DFT results

Pt2VTeSe5 (space group Cm) was studied in PBEsol+SOC (remark: another spin order may be lower), where its magnetic moment per formula unit equals 0.85 μB.
Within DFT (r2SCAN), LiAcRh4 (space group P-6m2) is found to have a magnetic moment of 0.00 μB per formula unit.
AlCrW2O8 (space group Cm) was studied in r2SCAN+U, where its total magnetic moment equals 0.00 μB/formula unit.
Within r2SCAN+rVV10, LaAgOS (lanthanum silver oxysulfide) (space group P4/nmm) is found to have a net magnetisation per formula unit of 0.00 Bohr magnetons.
Within DFT (r2SCAN), K2Cd2SnP (space group P4/nmm) is found to have a magnetic moment per formula unit of 0.00 μB.
Within DFT-PBE, Ca2HfVO6 (space group P4/mmm) (remark: doubtful; another spin order may be lower) is found to have a magnetic moment of 0.73 μB per formula unit.
Within DFT (r2SCAN), Fe8Co3Ga (space group P4/mmm) is found to have a total magnetic moment per formula unit of 27.30 μB.
Ni4MnAg3 (space group I4/mmm) was studied in DFT-PBEsol (remark: another spin order may be lower), where its M_tot equals 5.24 μB per formula unit.
Mn2Ni3Ga (space group C2/m) was studied in DFT (r2SCAN), where its magnetic moment per formula unit equals 9.49 μB.
Within DFT (r2SCAN), cubic stannic oxide (space group Pa-3) is found to have a net moment per formula unit of 0.00 μB.
Within hybrid DFT (HSE06), NaLi3(SO4)2 (space group P1) is found to have a net moment per formula unit of 0.00 μB.
Within DFT (r2SCAN), CaMo6S8 (space group R-3) is found to have a total magnetic moment of 0.00 μB per formula unit.
Within DFT-PBEsol, MnPd2Sb (space group Pm-3m) (remark: another spin order may be lower) is found to have a net magnetic moment of 4.34 μB/formula unit.
SrCr(AsO4)2 (space group C2/m) was studied in r2SCAN+U, where its M_tot equals 0.00 μB per formula unit.
Within DFT (r2SCAN), LaAuCo2 (space group R3m) (remark: another spin order may be lower) is found to have a magnetic moment of 2.79 μB/formula unit.
InTi7Si8O28 (space group C2) was studied in r2SCAN+U (remark: the magnetic order is undecided), where its magnetic moment per formula unit equals 1.00 μB.